First-principles data

Crystal; Symmetry; Method; Result
GaAlTeO6; P42nm; DFT (r2SCAN); "magnitude of CQ(Al) 2.45 MHz; highest NQR transition frequency for Al 0.736 MHz; electric field gradient (EFG) Vzz at tellurium nuclei 4.04 ×10²¹ V/m²; EFG asymmetry parameter η at the Te site 0.86"
Ba2Mg4InGe3; P-4m2; DFT (r2SCAN); "magnitude of CQ(In) 424 MHz; highest NQR transition frequency for In 70.7 MHz"
CrNiB; C2/m; DFT (r2SCAN); "magnitude of CQ(Ni) 6.54 MHz; highest NQR transition frequency for Ni 3.32 MHz; electric field gradient (EFG) Vzz at boron nuclei 0.17 ×10²¹ V/m²; EFG asymmetry parameter η at the B site 0.83; magnitude of CQ(B) 0.163 MHz; highest NQR transition frequency for B 0.090 MHz"
CuZn2; Cmcm; DFT (r2SCAN); "magnitude of CQ(Zn) 1.46 MHz; highest NQR transition frequency for Zn 0.406 MHz"
CaMnPdAs2; I-4m2; DFT (r2SCAN); "magnitude of CQ(Mn) 4.89 MHz; highest NQR transition frequency for Mn 1.47 MHz; electric field gradient (EFG) Vzz at arsenic nuclei 14.2 ×10²¹ V/m²; EFG asymmetry parameter η at the As site 0.63; magnitude of CQ(As) 107 MHz; highest NQR transition frequency for As 56.8 MHz"
Rb3Bi3SnS8; R-3m; r²SCAN+rVV10; "magnitude of CQ(Bi) 37.5 MHz; highest NQR transition frequency for Bi 5.81 MHz; electric field gradient (EFG) Vzz at tin nuclei 1.36 ×10²¹ V/m²; EFG asymmetry parameter η at the Sn site 0.00"
CaPt4Ge2; P42/mnm; DFT (r2SCAN); "magnitude of CQ(Ge) 27.7 MHz; highest NQR transition frequency for Ge 4.60 MHz"
SrZrSb2; R-3m; r²SCAN+rVV10; "magnitude of CQ(Zr) 11.4 MHz; highest NQR transition frequency for Zr 3.43 MHz; electric field gradient (EFG) Vzz at antimony nuclei -3.38 ×10²¹ V/m²; EFG asymmetry parameter η at the Sb site 0.00; magnitude of CQ(Sb) 44.4 MHz; highest NQR transition frequency for Sb 13.3 MHz"
C2H2BNF4; P21; r²SCAN+rVV10; "magnitude of CQ(N) 1.60 MHz; highest NQR transition frequency for N 1.49 MHz"
C4H14Ga2N2Se5; C2/c; r²SCAN+rVV10; "magnitude of CQ(Ga) 5.39 MHz; highest NQR transition frequency for Ga 2.98 MHz"
SrAuZnGe2; I-4m2; DFT (r2SCAN); "magnitude of CQ(Zn) 8.83 MHz; highest NQR transition frequency for Zn 2.65 MHz; electric field gradient (EFG) Vzz at germanium nuclei 4.63 ×10²¹ V/m²; EFG asymmetry parameter η at the Ge site 0.67; magnitude of CQ(Ge) 21.9 MHz; highest NQR transition frequency for Ge 3.52 MHz"
BaAu9Bi2; R-3m; DFT (r2SCAN); "magnitude of CQ(Bi) 178 MHz; highest NQR transition frequency for Bi 29.7 MHz"
Sc6Mg2Co; Amm2; DFT (r2SCAN); "magnitude of CQ(Co) 58.8 MHz; highest NQR transition frequency for Co 12.5 MHz"
C32H32N2O2; P-1; r²SCAN+rVV10; "magnitude of CQ(N) 3.80 MHz; highest NQR transition frequency for N 2.95 MHz"
S2Br2; Aea2; r²SCAN+rVV10; "magnitude of CQ(Br) 545 MHz; highest NQR transition frequency for Br 273 MHz"
La6In2Ga; P-62m; DFT (r2SCAN); "magnitude of CQ(Ga) 12.1 MHz; highest NQR transition frequency for Ga 6.04 MHz"
LaIrCuGa5; Imm2; DFT (r2SCAN); "magnitude of CQ(Cu) 7.17 MHz; highest NQR transition frequency for Cu 4.04 MHz"
BaLaBiCuO5; P4mm; r²SCAN+U; "magnitude of CQ(La) 41.1 MHz; highest NQR transition frequency for La 8.80 MHz; electric field gradient (EFG) Vzz at bismuth nuclei -11.6 ×10²¹ V/m²; EFG asymmetry parameter η at the Bi site 0.00; magnitude of CQ(Bi) 119 MHz; highest NQR transition frequency for Bi 19.8 MHz"
CsBe2GaCl6; C2/c; r²SCAN+rVV10; "magnitude of CQ(Be) 1.25 MHz; highest NQR transition frequency for Be 0.626 MHz; electric field gradient (EFG) Vzz at gallium nuclei -0.98 ×10²¹ V/m²; EFG asymmetry parameter η at the Ga site 0.74; magnitude of CQ(Ga) 4.04 MHz; highest NQR transition frequency for Ga 2.20 MHz"
BaMoF5; C2/c; r²SCAN+U; "magnitude of CQ(Mo) 5.48 MHz; highest NQR transition frequency for Mo 1.47 MHz"
RbGaSnTe3; Cmcm; r²SCAN+rVV10; "magnitude of CQ(Ga) 21.8 MHz; highest NQR transition frequency for Ga 11.2 MHz; electric field gradient (EFG) Vzz at tin nuclei 0.95 ×10²¹ V/m²; EFG asymmetry parameter η at the Sn site 0.81"
Mg2Pd8Bi; Immm; DFT (r2SCAN); "magnitude of CQ(Bi) 234 MHz; highest NQR transition frequency for Bi 38.0 MHz"
BaNi2Ga; R-3m; DFT (r2SCAN); "magnitude of CQ(Ni) 17.8 MHz; highest NQR transition frequency for Ni 8.92 MHz; electric field gradient (EFG) Vzz at gallium nuclei 13.2 ×10²¹ V/m²; EFG asymmetry parameter η at the Ga site 0.00; magnitude of CQ(Ga) 54.4 MHz; highest NQR transition frequency for Ga 27.2 MHz"
CsSrCrO4; P21/m; r²SCAN+U; "magnitude of CQ(Sr) 28.6 MHz; highest NQR transition frequency for Sr 4.65 MHz; electric field gradient (EFG) Vzz at chromium nuclei 7.82 ×10²¹ V/m²; EFG asymmetry parameter η at the Cr site 0.10; magnitude of CQ(Cr) 28.4 MHz; highest NQR transition frequency for Cr 14.2 MHz"